Q: What does HSE06 with spin–orbit coupling give for valence-band holes in Bi₂Pd₃Se₂ (C2/m, monoclinic)?
A: The Seebeck coefficient at 900 K and a carrier concentration of 1e+18 cm⁻³ is -10 uV/K, the Seebeck coefficient at 900 K and a carrier concentration of 1e+19 cm⁻³ is -10 uV/K, the Seebeck coefficient at 900 K and a carrier concentration of 1e+20 cm⁻³ is -10 uV/K and the Seebeck coefficient at 900 K and a carrier concentration of 1e+21 cm⁻³ is -16 uV/K.

Task: estimate the r2SCAN with spin–orbit coupling result for electron carriers in ordered BaGe₂.₅Si₁.₅O₉ (P-6, hexagonal).
Answer: Seebeck coefficient at 900 K and a carrier concentration of 1e+18 cm⁻³ -546 uV/K, Seebeck coefficient at 900 K and a carrier concentration of 1e+19 cm⁻³ -349 uV/K and Seebeck coefficient at 900 K and a carrier concentration of 1e+20 cm⁻³ -165 uV/K